Computed values

GGA-PBE predicts that Y$_{7}$As$_{3}$ in #186 has a net magnetization of 0.05 μ_B/atom.

r2SCAN+rVV10 predicts that Li$_{3}$Ag$_{9}$Au$_{4}$Te$_{8}$ in #5 has a ρ of 8.40 g cm⁻³, a signed distance to the hull of all other phases (positive above) of 15 meV per atom and a cohesion energy of 3.13 eV/atom.

r²SCAN gives CsCl-type TiTc a ρ of 8.20 g cm⁻³, a signed distance to the hull of all other phases (positive above) of -48 meV per atom, a cohesion energy of 6.00 eV/atom and an electronic DOS g(E$_{F}$) of 0.79 per eV per atom.

r²SCAN gives Au5In in R32 a net magnetization of 0.00 μ_B/atom.

r²SCAN gives BaPdGe$_{3}$ in #107 a ρ of 7.03 g cm⁻³, a signed distance to the hull of all other phases (positive above) of -37 meV per atom, a cohesion energy of 4.14 eV/atom and an electronic DOS g(E$_{F}$) of 0.35 per eV per atom.

GGA-PBE predicts that Nb6AlSn in Pm-3 has an enthalpy of formation of -0.17 eV/atom.

PET-MAD-S 1.6 (machine-learned potential) gives AgAuSn in #160 a lowest Γ-point phonon frequency excluding acoustic modes (imaginary reported as negative) of 61.25 cm^-1.

GGA-PBE predicts that TiNbRu$_{2}$ in #225 has a ρ of 9.29 g cm⁻³, a signed distance to the hull of all other phases (positive above) of 6 meV per atom, a cohesion energy of 6.91 eV/atom and an electronic DOS g(E$_{F}$) of 0.99 per eV per atom.

GGA-PBEsol gives Be2B in Fm-3m (on the lattice of Be2C) a mean nearest-neighbor separation of 1.866 angstrom and an avg. NN distance at the B site (8 neighbors) of 1.866 angstrom.

r²SCAN predicts that Pt$_{2}$CuIn in #123 has an average volume per atom of 15.3 Å^3/atom.

r²SCAN gives WMoGe$_{2}$Si$_{2}$ in #123 an enthalpy of formation of -0.17 eV/atom.

HSE06, on the structure from r2SCAN, of the electrons alone, at long wavelengths predicts that strontium squarate in #83 has a HSE06 birefringence of 0.361 and a n (HSE06) of 1.715.

HSE06+D3 predicts that SbAsO$_{3}$ in #61 has a theoretical E$_{g}$^dir of 3.45 eV, a theoretical band gap with SOC of 3.43 eV, a ρ of 5.09 g cm⁻³ and a signed distance to the hull of all other phases (positive above) of 33 meV per atom.

LDA predicts that Sn$_{3}$S$_{2}$Se$_{4}$ in #12 has an enthalpy of formation of -0.38 eV/atom.

r²SCAN gives Heusler MgNi$_{2}$In a theoretical energy gap of 0.00 eV.

LDA predicts that boron nitride in #42 (-1.5% biaxial strain in the (010) plane) has a strain energy of 14.99 meV per atom and an average in-plane stress (tensile positive) of -18.30 GPa.

r2SCAN+U gives CuNi3MnO5 in Cm an enthalpy of formation of -1.28 eV/atom.

r²SCAN gives CsLi$_{2}$Ga$_{2}$Sn$_{2}$ in #166 a ρ of 4.73 g cm⁻³, a cohesion energy of 2.65 eV/atom and an electronic DOS g(E$_{F}$) of 0.25 per eV per atom.

r²SCAN predicts that Pb$_{5}$CuF$_{12}$ in #12 has a ρ of 7.36 g cm⁻³, a signed distance to the hull of all other phases (positive above) of 8 meV per atom and a cohesion energy of 4.02 eV/atom.

r²SCAN gives lutetium(III) oxide in #115 a theoretical energy gap of 1.58 eV. In the lab, Lu2O3 (cubic, Ia-3) shows a band gap of 5.8 eV.

r²SCAN predicts that Li$_{2}$MnNi$_{4}$In$_{3}$ in #160 has a ρ of 7.56 g cm⁻³, a signed distance to the hull of all other phases (positive above) of 66 meV per atom, a cohesion energy of 3.43 eV/atom and an electronic DOS g(E$_{F}$) of 0.34 per eV per atom.

r2SCAN+rVV10 gives K3BN2 in I4/mmm a ρ of 2.24 g cm⁻³, a signed distance to the hull of all other phases (positive above) of 54 meV per atom and a cohesion energy of 3.66 eV/atom.

r²SCAN predicts that FePdPt in #44 has a largest atomic magnetic moment of 3.40 μB, a saturation magnetization of 1.05 T, an abs(P(E$_{F}$)) of 49 % and a FM stabilisation energy against the most favourable competing order of 83 meV per magnetic atom.

r²SCAN gives Chevrel-phase TlMo$_{6}$Se$_{8}$ an enthalpy of formation of -0.61 eV/atom.